| Formula | Symmetry | System | Method | Remark | Result |
|---|---|---|---|---|---|
| YbCu4Ag | F-43m | - | r²SCAN | - | single-axis rms displacement u_rms (Yb, 0 K) 0.034 Å; single-axis rms displacement u_rms (Cu, 0 K) 0.044 Å; single-axis rms displacement u_rms (Ag, 0 K) 0.042 Å |
| ZrCuSiP | P4/nmm | - | r²SCAN + SOC | The undoped crystal's own electrons and holes change the coefficient by 10 μV/K or more up to 10²¹ per cm³ at 300 K, up to 10²¹ at 600 K and up to 10²¹ at 900 K, and the second set's often at heavier doping and lower temperature too. Those values, of which some even have their sign reversed, hang on the overlap, and on giving electrons and holes the same relaxation time. r2SCAN can close a real gap. HSE06 gives these bands no gap | intrinsic Saa(600 K) -15 μV/K; intrinsic Saa(900 K) -19 μV/K; intrinsic Seebeck coefficient along the c axis at 600 K -4 μV/K; intrinsic Seebeck coefficient along the c axis at 900 K -4 μV/K |
| Mg5In4Ga | P4/mmm | - | r²SCAN | - | mean Bader effective charge QB of Mg 1.45 e; mean Bader effective charge QB of In -1.38 e; mean Bader effective charge QB of Ga -1.72 e |
| Er(SeO3)Cl(010) slab | Pnma | outermost layer O, subsurface ErSeOCl, from the bulk band edges | HSE | 4f levels left out | surface IP 8.4 eV |